DFT results

tetragonal GeSi₂ (I4̄m2)
functional: Tersoff (force field)
conventional cell volume: 250.2 Å³
number of atoms in the cell: 12
volume per atom: 20.85 Å³

tetragonal WMoO₆ (P4/mmm)
functional: AM05+U
unit cell volume: 109.5 Å³
number of formula units Z: 1
volume per atom: 13.69 Å³

MgCdRh2Ge (Cm)
functional: PBEsol
volume of the unit cell (10 atoms): 169.4 Å³
volume per atom: 16.94 Å³

TeSe (P4/mmm)
functional: WC
volume of the conventional unit cell (2 atoms): 53.44 Å³

PdPtAg2 (F222)
functional: HISS
unit-cell volume: 259.0 Å³
number of atoms in the cell: 16
volume per atom: 16.19 Å³

rhombohedral NaLiNb₂O₆ (R3)
functional: PET-OMat-S (machine-learned potential)
cell volume V (hexagonal axes): 359.4 Å³
number of formula units Z: 3

tetragonal Cs₂Pb₂Cl₃Br₃ (P4̄m2)
functional: PBE
unit cell volume: 405.1 Å³
number of formula units Z: 1

tetragonal Sc₂SiS (I4₁/amd)
functional: HSE06
cell volume V (16 atoms): 305.1 Å³

cubic ThTe₂ (Fm3̄m)
functional: HSE06
unit cell volume (Z = 4): 424.3 Å³

orthorhombic In₃PAs₂ (Imm2)
functional: PBEsol
cell volume V: 327.3 Å³
number of atoms in the cell: 12
volume per atom: 27.27 Å³

Cu5SeS4 (R-3m)
functional: r2SCAN+rVV10
volume of the unit cell (hexagonal axes, 60 atoms): 1028 Å³

Na2O (P-3m1)
functional: HSE06
cell volume V (3 atoms): 59.63 Å³

KAg23Ni7InF48 (P1)
functional: r2SCAN+U
conventional cell volume (Z = 1): 1088 Å³
volume per atom: 13.60 Å³

Sr4GeTe2 (Pnma)
functional: r2SCAN+rVV10
unit cell volume: 1022 Å³
number of formula units Z: 4
volume per atom: 36.51 Å³

orthorhombic PtCu₅Zn₆ (Immm)
functional: r2SCAN
remark: doubtful: it relaxed to a cell whose proportions differ from the given one's by over 8%
unit cell volume (Z = 2): 307.1 Å³
volume per atom: 12.80 Å³

trigonal CoSb₂Te₅ (P3̄m1)
functional: r2SCAN+rVV10
volume of the conventional unit cell (Z = 1): 226.2 Å³
volume per atom: 28.28 Å³

CsCdAs (P4/nmm)
functional: r2SCAN+rVV10
unit-cell volume (Z = 2): 185.0 Å³

CuAu3 (Pm-3m)
functional: MACE-MPA-0 (machine-learned potential)
unit cell volume: 66.87 Å³
number of atoms in the cell: 4
volume per atom: 16.72 Å³

orthorhombic Ho₂Te₅ (Cmcm)
functional: rev-vdW-DF2
unit-cell volume: 813.7 Å³
number of atoms in the cell: 28

MgCd4TeS4 (Imm2)
functional: r2SCAN
volume of the conventional unit cell: 533.0 Å³
number of formula units Z: 2

Sn2SiGe5 (Cm)
functional: HSE06
volume of the conventional unit cell: 404.8 Å³
number of formula units Z: 2

MgSb2O4 (P42/mbc)
functional: HSE06
conventional cell volume (28 atoms): 433.7 Å³

cubic CaAl₃ (Fm3̄m)
functional: PET-OMAD-S (machine-learned potential)
conventional cell volume (16 atoms): 314.6 Å³

orthorhombic NbVO₅ (Pmn2₁)
functional: rVV10
volume of the unit cell: 188.6 Å³
number of atoms in the cell: 14

Au (R-3m)
functional: PET-OMAD-S (machine-learned potential)
volume of the conventional unit cell (hexagonal axes, 9 atoms): 152.5 Å³
volume per atom: 16.95 Å³

C8H7F3O6PbS (P-1)
functional: r2SCAN+rVV10
unit cell volume: 573.6 Å³
number of formula units Z: 2
volume per atom: 11.03 Å³

tetragonal Nb₅Co (P4/mmm)
functional: PET-OMat-S (machine-learned potential)
unit-cell volume: 102.4 Å³
number of atoms in the cell: 6

α-WB (I41/amd)
functional: PET-MAD-S 1.6 (machine-learned potential)
volume of the unit cell: 165.6 Å³
number of atoms in the cell: 16

tetragonal SrHfN₂ (P4/nmm)
functional: SCAN+rVV10
cell volume V: 130.9 Å³
number of atoms in the cell: 8
volume per atom: 16.36 Å³

Li3Cd2PtO6 (C2/m)
functional: r2SCAN
unit cell volume (24 atoms): 262.8 Å³

Ni5Pt2 (P4/mmm)
functional: r2SCAN
unit-cell volume (28 atoms): 339.1 Å³
volume per atom: 12.11 Å³

zinc-blende InP (F-43m)
functional: PBE
conventional cell volume: 214.6 Å³
number of formula units Z: 4
volume per atom: 26.82 Å³